Calculated properties

At the r²SCAN level, amorphous Fe68Co22Hf10 (remark: a learned potential made the glass) shows a mass density (ρ) of 9.011 g/cc and a formation energy of 0.032 eV per atom.
According to r²SCAN, N1 Sc2 Te1 (space group R-3m, #166) has a C11 of 197 GPa, a C12 of 65.2 GPa, a C13 of 74.7 GPa, a C33 of 217 GPa, a C44 of 75.0 GPa and a C14 of 4.8 GPa.
At the r²SCAN+rVV10 level, SbN2Se2 (space group C2/m) shows an unscreened plasma frequency of 2.58 eV, a Fermi velocity vF (rms) of 3.42 ×10⁵ m/s, a ρλ of 32.3 ×10⁻¹⁶ Ω m², a minimum unscreened plasma frequency of 0.17 eV, a highest plasma frequency ωp in any direction of 3.18 eV and a ρλ product along the best axis of 21.4 ×10⁻¹⁶ Ω m².
According to r²SCAN, sodium nickel phosphide (NaNi4P3) (space group P4/mmm, #123) has an interband part of Im ε(ω) at a photon energy of 3 eV of 9.0 and an interband part of Im ε(ω) at a photon energy of 5 eV of 6.7.